Computed values

Compound & Symmetry & Method & Pressure derivative of the highest mode frequency [cm-1/GPa] & Grueneisen coefficient of the highest-lying vibrational mode & Minimum Grüneisen coefficient of vibrational modes with wavenumbers of at least 50 cm-1 & Volumetric elastic modulus [GPa] \\
\hline
YAg3P2S8 & C2/c, no. 15 & DFT (r2SCAN) & 5.9 & 0.40 & 0.21 & 39 \\
V4Zn5 & I4/mmm, no. 139 & DFT (r2SCAN) & 5.5 & 2.08 & 0.69 & 115 \\
YMgCu4 & F-43m, no. 216 & DFT (r2SCAN) & 6.1 & 2.43 & 0.9 & 102 \\
CaNi2Si & P63/mmc, no. 194 & DFT (r2SCAN) & 5.2 & 1.12 & 0.52 & 83 \\